First-principles data

Task: estimate the r2SCAN+rVV10 shifted to the HSE06 gap result for Na2MgSe2 (Ibam).
Answer: onset of direct absorption at 1 per μm 3.25 eV, calculated onset above band gap 0.10 eV, onset of direct absorption at 10 per μm 4.23 eV, direct absorption at 589 nm 0.00 per μm and efficiency of an ideal solar cell 0.5 μm thick by direct absorption 2.5 %

Q: What does r2SCAN+rVV10 shifted to the HSE06 gap give for YHBr2 (R3m)?
A: The onset of direct absorption at 1 per μm is 4.68 eV, the calculated onset above band gap is 0.10 eV, the onset of direct absorption at 10 per μm is 4.83 eV, the direct absorption at 589 nm is 0.00 per μm and the efficiency of an ideal solar cell 0.5 μm thick by direct absorption is 0.0 %.

Q: What does r2SCAN shifted to the HSE06 gap give for CaMnOS (Pnma)?
A: The onset of direct absorption at 1 per μm is 3.78 eV, the calculated onset above band gap is 0.06 eV, the onset of direct absorption at 10 per μm is 4.00 eV, the direct absorption at 589 nm is 0.00 per μm and the efficiency of an ideal solar cell 0.5 μm thick by direct absorption is 0.3 %.

Task: estimate the r2SCAN+U+rVV10 shifted to the HSE06 gap result for AgFeCl3 (C2/m).
Answer: onset of direct absorption at 1 per μm 3.78 eV, calculated onset above band gap 0.30 eV, onset of direct absorption at 10 per μm 4.11 eV, direct absorption at 589 nm 0.00 per μm and efficiency of an ideal solar cell 0.5 μm thick by direct absorption 0.7 %

Task: estimate the r2SCAN+rVV10 shifted to the HSE06 gap result for C4H6CuN8 (P21/c).
Answer: onset of direct absorption at 1 per μm 4.10 eV, calculated onset above band gap 0.24 eV, onset of direct absorption at 10 per μm 4.51 eV, direct absorption at 589 nm 0.00 per μm and efficiency of an ideal solar cell 0.5 μm thick by direct absorption 0.0 %

Q: What does r2SCAN shifted to the HSE06 gap give for Mg4SiS6 (Cc)?
A: The onset of direct absorption at 1 per μm is 4.59 eV, the calculated onset above band gap is 0.78 eV, the onset of direct absorption at 10 per μm is 5.39 eV, the direct absorption at 589 nm is 0.00 per μm and the efficiency of an ideal solar cell 0.5 μm thick by direct absorption is 0.0 %.

Q: What does r2SCAN shifted to the HSE06 gap give for GaAsO4·H2O (C2/c)?
A: The onset of direct absorption at 1 per μm is 5.74 eV, the calculated onset above band gap is 0.57 eV, the onset of direct absorption at 10 per μm is 6.47 eV, the direct absorption at 589 nm is 0.00 per μm and the efficiency of an ideal solar cell 0.5 μm thick by direct absorption is 0.0 %.

Task: estimate the r2SCAN+U+rVV10 shifted to the HSE06 gap result for TlMn2In2Cl7 (C2/m).
Answer: onset of direct absorption at 1 per μm 4.08 eV, calculated onset above band gap 0.10 eV, onset of direct absorption at 10 per μm 4.40 eV, direct absorption at 589 nm 0.00 per μm and efficiency of an ideal solar cell 0.5 μm thick by direct absorption 0.0 %

Q: What does r2SCAN shifted to the HSE06 gap give for LiPrTiO4 (P4/nmm) (remark: 4f levels left out)?
A: The onset of direct absorption at 1 per μm is 4.37 eV, the calculated onset above band gap is 0.32 eV, the onset of direct absorption at 10 per μm is 5.31 eV, the direct absorption at 589 nm is 0.00 per μm and the efficiency of an ideal solar cell 0.5 μm thick by direct absorption is 0.0 %.

Q: What does r2SCAN shifted to the HSE06 gap give for K2ZrTe3O12 (R-3m)?
A: The onset of direct absorption at 1 per μm is 4.35 eV, the calculated onset above band gap is 0.79 eV, the onset of direct absorption at 10 per μm is 4.74 eV, the direct absorption at 589 nm is 0.00 per μm and the efficiency of an ideal solar cell 0.5 μm thick by direct absorption is 0.0 %.

Task: estimate the r2SCAN shifted to the HSE06 gap result for SrSn2F6 (C2/c).
Answer: onset of direct absorption at 1 per μm 4.70 eV, calculated onset above band gap 0.07 eV, onset of direct absorption at 10 per μm 4.98 eV, direct absorption at 589 nm 0.00 per μm and efficiency of an ideal solar cell 0.5 μm thick by direct absorption 0.0 %

Q: What does r2SCAN shifted to the HSE06 gap give for Rb4NpO5 (I4)?
A: The onset of direct absorption at 1 per μm is 4.57 eV, the calculated onset above band gap is 0.77 eV, the onset of direct absorption at 10 per μm is 4.94 eV, the direct absorption at 589 nm is 0.00 per μm and the efficiency of an ideal solar cell 0.5 μm thick by direct absorption is 0.0 %.

Q: What does r2SCAN+rVV10 shifted to the HSE06 gap give for K5H4Br (R-3m)?
A: The onset of direct absorption at 1 per μm is 4.67 eV, the calculated onset above band gap is 0.04 eV, the onset of direct absorption at 10 per μm is 4.72 eV, the direct absorption at 589 nm is 0.00 per μm and the efficiency of an ideal solar cell 0.5 μm thick by direct absorption is 0.0 %.

Q: What does r2SCAN+rVV10 shifted to the HSE06 gap give for ScGa2Br5 (C2/c)?
A: The onset of direct absorption at 1 per μm is 3.00 eV, the calculated onset above band gap is 0.09 eV, the onset of direct absorption at 10 per μm is 3.39 eV, the direct absorption at 589 nm is 0.00 per μm and the efficiency of an ideal solar cell 0.5 μm thick by direct absorption is 4.4 %.

Q: What does r2SCAN shifted to the HSE06 gap give for K3GaF6 (R-3)?
A: The onset of direct absorption at 1 per μm is 8.82 eV, the calculated onset above band gap is 0.36 eV, the onset of direct absorption at 10 per μm is 9.22 eV, the direct absorption at 589 nm is 0.00 per μm and the efficiency of an ideal solar cell 0.5 μm thick by direct absorption is 0.0 %.

Q: What does r2SCAN shifted to the HSE06 gap give for TiO(SeO4) (C2/c)?
A: The onset of direct absorption at 1 per μm is 4.43 eV, the calculated onset above band gap is 0.07 eV, the onset of direct absorption at 10 per μm is 4.64 eV, the direct absorption at 589 nm is 0.00 per μm and the efficiency of an ideal solar cell 0.5 μm thick by direct absorption is 0.0 %.